Compound, Space group, Theory, Result
RbPb2Br5, I4/mcm, r2SCAN+rVV10, nearest neighbours (Pb–Br) 2.93 Å; nearest neighbours (Rb–Br) 3.57 Å
TiTc (310), Pm-3m, DFT (r2SCAN), work function 3.72 eV
Y3Si5, Fdd2, DFT (r2SCAN), states at the Fermi level per eV per atom of its element (Y 4d) 0.61; states at the Fermi level per eV per atom of its element (Si 3p) 0.19
Ba2Au3ZnSn4, P-4m2, DFT (r2SCAN), colour CIELAB (L*) 76; colour CIELAB (a*) 2; colour CIELAB (b*) -1; colour CIELAB (C*) 2